{"compound": "hexagonal HfWN2", "space_group": "P-6", "system": "+1.6% equibiaxial strain in (10-10), other strain components zero", "method": "DFT-r2SCAN", "mean NN distance [angstrom]": 2.104, "minimum first-shell distance around Hf [angstrom]": 2.107, "longest Hf bond length in the first coordination shell [angstrom]": 2.247}
{"compound": "Hf3Cu5", "space_group": "P4/mmm", "method": "DFT-r2SCAN", "smallest copper–copper separation d_min [angstrom]": 2.59, "NN Hf–Cu separation [angstrom]": 2.71}